Computed values

ZnH4O2Br2 in C2/m / r²SCAN / cell volume V: 254.6 Å³ / number of formula units Z: 2
indium(III) phosphide (InP) / PBE+SOC / volume of the conventional unit cell (Z = 4): 211.3 Å³ / volume per atom: 26.41 Å³
V3Sb2 in R-3m / GGA-PBE / unit cell volume (hexagonal axes, 30 atoms): 540.9 Å³
La2PtCuGe2 in P-6m2 / HISS+SOC / unit cell volume (Z = 1): 135.9 Å³
ordered GaP0.5Sb0.5 in P-4m2 / CHGNet 0.3.0+D3(BJ) (machine-learned potential) (remark: doubtful: it relaxed to a cell whose proportions differ from the given one's by over 8%) / unit cell volume: 94.89 Å³ / number of atoms in the cell: 4 / volume per atom: 23.72 Å³
cadmium metastannate (CdSnO3) in R32 / MACE-MPA-0+D3(BJ) (machine-learned potential) / unit cell volume (hexagonal axes, 30 atoms): 393.0 Å³
rhombohedral Sb2Se3 in R-3m / SevenNet-0+D3(BJ) (machine-learned potential) / volume of the unit cell (hexagonal axes, Z = 3): 395.0 Å³
LaBiO2Br2 in P4mm / SCAN / volume of the conventional unit cell (6 atoms): 129.0 Å³ / volume per atom: 21.50 Å³
MgIn2Se2S2 in C2 / LDA / unit cell volume: 351.8 Å³ / number of atoms in the cell: 14
Nb3Te2 in I4/mmm / r2SCAN+rVV10 / unit cell volume: 226.3 Å³ / number of formula units Z: 2
TiTaSeTe3 in P3m1 / vdW-DF2 / cell volume: 182.4 Å³ / number of atoms in the cell: 6
orthorhombic silicon(IV) sulfide / r2SCAN+rVV10 / unit cell volume: 292.0 Å³ / number of atoms in the cell: 12